MgZrIrAl (space group F-43m) | PET-OMat-S (machine-learned potential) | cell volume V: 268.3 Å³ | number of atoms in the cell: 16 | volume per atom: 16.77 Å³
GaInSb2 (space group P3m1) | PBEsol | volume of the conventional unit cell: 126.3 Å³ | number of atoms in the cell: 4 | volume per atom: 31.59 Å³
Au2O4B (space group C2/m) | r2SCAN+rVV10 | unit-cell volume (28 atoms): 463.7 Å³
Zn4Co (space group I4/m) | r2SCAN+rVV10 | unit cell volume: 127.9 Å³ | number of atoms in the cell: 10